Calculated properties

* HfCdBi2O6 (No. 146): r2SCAN meta-GGA mean Bader effective charge QB of Bi 1.93 e, mean Bader effective charge QB of Cd 1.32 e, mean Bader effective charge QB of Hf 2.65 e, mean Bader effective charge QB of O -1.31 e
* Sc4Mg3S8 (No. 12): r2SCAN meta-GGA optical reflectivity R at 450 nm 18 %, optical reflectivity R at 550 nm 11 %, optical reflectivity R at 633 nm 8 %, optical reflectivity R at 650 nm 8 %
* Al2ZnCu5 (No. 139): r2SCAN meta-GGA E_f -0.17 eV/atom
* PdTlRbF3Br (No. 6), -1% biaxial strain parallel to (001): evGW0@r²SCAN calculated energy gap 4.59 eV
* IrCaBaRaO6 (No. 216): r2SCAN meta-GGA magnetisation μ0M 0.00 T
* BiHf6Te (No. 123): r2SCAN meta-GGA (remark: the magnetic order is undecided) net spin moment 0.04 μ_B/atom
* Mn3Co4Ge6 (Cmm2): r2SCAN meta-GGA calculated energy gap 0.00 eV
* GaIr4La2Sb3 (No. 115): r2SCAN meta-GGA principal EFG component Vzz at the La site 5.00 ×10²¹ V/m², La quadrupolar asymmetry parameter ηQ 0.58, La NQCC (absolute value) 24.9 MHz, highest NQR transition frequency for La 5.15 MHz, principal EFG component Vzz at the Ga site -4.51 ×10²¹ V/m², Ga quadrupolar asymmetry parameter ηQ 0.00
* Ta3Al13O21 (No. 147): r2SCAN meta-GGA volume per atom 9.2 A^3/atom
* MoInScO6 (No. 30): HSE06 hybrid DFT calculated minimum vertical gap between the valence and conduction bands 3.33 eV
* MnPt3Ni4 (P4/mmm), -1% biaxial strain in the (001) plane: HSE06 hybrid DFT (remark: not the ground state) calculated energy gap 0.00 eV
* LaNiO2 (P4/mmm): vdW-DF2 aggregate shear modulus 52.5 GPa, Young's modulus of a randomly oriented polycrystal 139 GPa, Poisson's ratio of a randomly oriented polycrystal 0.320, c11 242 GPa, c12 123 GPa, c13 53.6 GPa
* C11H11CdNO5 (P-1): r²SCAN+rVV10 bulk modulus B 20 GPa
* TcKH2F8 (No. 2): r²SCAN+rVV10 calculated monolayer energy gap 0.70 eV, calculated minimum spin-conserving direct band gap of the monolayer 0.72 eV
* TlCd5O7H6F5 (No. 6): r²SCAN+rVV10 bulk modulus B 96 GPa
* C9H7BrO2 (No. 1): r²SCAN+rVV10 convex hull distance ΔE_hull 306 meV atom⁻¹, cohesive energy per atom 5.01 eV/atom, mass per unit volume 2.00 g/cm^3